First-principles data

TPSS predicts that YV2Al4 [I4/mmm] has a cell volume V of 232.7 Å³ and a number of formula units Z of 2.